formula  space group  experiment  theory  E$_f$ [eV atom⁻¹]
tetragonal KO2  I4/mmm  formation enthalpy = -0.98437 eV/atom (298 K)  r2SCAN0  -0.9
orthorhombic LaYMgTeSe$_3$  Pnma, No. 62  -  r²SCAN  -1.9
orthorhombic C$_5$H$_6$OS  P2$_1$2$_1$2$_1$, No. 19  -  r2SCAN+rVV10  -0.1
orthorhombic Al$_6$PAs$_4$Sb  Pmm2, No. 25  -  r²SCAN  -0.6
KCdBe2F8  C2/m  -  r²SCAN  -2.9
Cd4ZnSe5  R3m  -  r2SCAN+rVV10  -0.7
rhombohedral ordered In$_{0.2}$Al$_{0.8}$P$_{0.8}$As$_{0.2}$  R3m, No. 160  -  HSE06  -0.6
orthorhombic MnNiAl$_2$  Pmma, No. 51  -  r²SCAN  -0.5
Mg2CdTe3  P42/mnm  -  r2SCAN+rVV10  -0.8
orthorhombic Rb$_2$PdF$_3$Cl  Amm2, No. 38  -  PET-MAD-S 1.6+D3(BJ) (machine-learned potential)  -2.2
Mo4RhB4  C2/m  -  r²SCAN  -0.5
trigonal Sn$_6$GeSi$_5$  P3m1, No. 156  -  PBEsol  0.1